Within r²SCAN, monoclinic cesium zirconium bismuth arsenide (Cs2ZrBiAs) (space group C2/m, #12) is found to have a volume of the unit cell of 898.2 Å³ and a number of atoms in the cell of 20.

rhombohedral Cd5SSe3Te (space group R3m, #160) was studied in PET-MAD-S 1.6 (machine-learned potential), where its volume of the unit cell (hexagonal axes) equals 878.6 Å³ and its number of atoms in the cell equals 30.

Within PBE, IrNi2Cu (space group I4/mmm) is found to have a volume of the unit cell of 388.5 Å³, a number of formula units Z of 8 and a volume per atom of 12.14 Å³.

monoclinic intermetallic Ni4Cu3Zn2 (space group C2/m, #12) was studied in r²SCAN, where its volume of the unit cell (18 atoms) equals 202.3 Å³ and its volume per atom equals 11.24 Å³.

cubic intermetallic TiFeIr2 (space group Fm-3m, #225) was studied in r²SCAN, where its volume of the unit cell (16 atoms) equals 225.9 Å³.

Within r²SCAN, tetragonal sodium iron aluminum hydride (NaFe2Al2H12) (space group P-4m2, #115) is found to have a volume of the unit cell of 151.3 Å³ and a number of formula units Z of 1.

Within r²SCAN, monoclinic HfKO4Rb (space group P21/c, #14) is found to have a volume of the unit cell of 479.6 Å³ and a number of formula units Z of 4.

orthorhombic Br4Ca2Cl2KNa (space group Amm2, #38) was studied in SevenNet-0 (machine-learned potential), where its volume of the unit cell (20 atoms) equals 609.7 Å³ and its volume per atom equals 30.48 Å³.

cubic intermetallic TiIrRhCd (space group F-43m, #216) was studied in PBEsol, where its volume of the unit cell (16 atoms) equals 241.8 Å³.

rhombohedral sodium cobalt manganese oxide (Na3Co3MnO8) (space group R-3m, #166) was studied in PBE+U, where its volume of the unit cell (hexagonal axes, 45 atoms) equals 466.2 Å³.

Within r2SCAN+U, monoclinic Na4NiO8P2 (space group P21/c, #14) is found to have a volume of the unit cell of 780.0 Å³ and a number of atoms in the cell of 60.

Within r2SCAN+U, trigonal lithium manganese iron fluoride (LiMnFeF6) (space group P321, #150) is found to have a volume of the unit cell of 310.5 Å³ and a number of atoms in the cell of 27.

MgZnO2 (space group Pmc21) was studied in HSE06, where its volume of the unit cell equals 95.30 Å³ and its number of atoms in the cell equals 8.

Within r²SCAN, YRh3B2 (space group P6/mmm) is found to have a volume of the unit cell of 78.48 Å³, a number of formula units Z of 1 and a volume per atom of 13.08 Å³.

Within r²SCAN, CsSnSbBr6 (space group P312) is found to have a volume of the unit cell of 392.8 Å³, a number of atoms in the cell of 9 and a volume per atom of 43.65 Å³.

Within r²SCAN, monoclinic GeNaO5Ta (space group C2/c, #15) is found to have a volume of the unit cell of 410.9 Å³ and a number of formula units Z of 4.

Within r²SCAN, hexagonal intermetallic TaPt3 (space group P-6m2, #187) is found to have a volume of the unit cell of 63.51 Å³, a number of formula units Z of 1 and a volume per atom of 15.88 Å³.

hexagonal intermetallic NaBeBi (space group P63/mmc, #194) was studied in LDA, where its volume of the unit cell (6 atoms) equals 138.9 Å³.

cubic yttrium nickel zinc nitride (Y3Ni2ZnN) (space group Fd-3m, #227) was studied in r²SCAN, where its volume of the unit cell (112 atoms) equals 1915 Å³.

hexagonal cobalt aluminum germanide (CoAl6Ge2) (space group P-62m, #189) was studied in PET-OMat-S (machine-learned potential), where its volume of the unit cell (Z = 1) equals 145.2 Å³ and its volume per atom equals 16.14 Å³.

Within PBE, rhombohedral indium gallium sulfide (InGaS3) (space group R3c, #161) is found to have a volume of the unit cell (hexagonal axes, 30 atoms) of 622.0 Å³ and a volume per atom of 20.73 Å³.

Within r2SCAN+U, tetragonal BrF2V (space group P4/mmm, #123) is found to have a volume of the unit cell of 151.8 Å³ and a number of atoms in the cell of 8.

tetragonal mercury indium aluminum telluride (HgInAlTe4) (space group I-4, #82) was studied in PBEsol, where its volume of the unit cell equals 457.6 Å³ and its number of atoms in the cell equals 14.

Within HSE06, W3NbSi2C6 (space group P3m1) is found to have a volume of the unit cell of 144.5 Å³ and a number of formula units Z of 1.